{"compound": "monoclinic Ni5Pt2", "space_group": "C2/m", "system": "(001) facet, t_film = 11.3 Å", "method": "PBEsol+DMFT", "long-time d-shell moment in the paramagnet (maximum over sites) [μ_B]": 0.748, "max. d-shell μ_inst [μ_B]": 1.057}
{"compound": "rhombohedral C2Gd2Ir3Rh3", "space_group": "R-3m", "system": "1/1 superlattice", "method": "PBEsol+DMFT", "long-time d-shell moment in the paramagnet (maximum over sites) [μ_B]": 0.043, "max. d-shell μ_inst [μ_B]": 1.232}